Simulation summary

| formula | symmetry | case | functional | result |
|---|---|---|---|---|
| AgSiF5 (110) surface | C2/c, monoclinic | terminated by 2 F over Si and, on the other side, terminated by Ag over F | r²SCAN | average surface energy 0.28 J m⁻²; E_CBM − ESS (lowest unoccupied surface state) 0.37 eV; azimuthally averaged mean surface stress (tensile > 0) 0.4 N/m |
| Sc3Ni2Zn3 | P-62m | (11-20) surface, ending in Sc over 2 Ni and, on the other side, ending in 2 Sc over Zn | r²SCAN | average surface energy 1.60 J m⁻²; azimuthally averaged mean surface stress (tensile > 0) 1.4 N/m |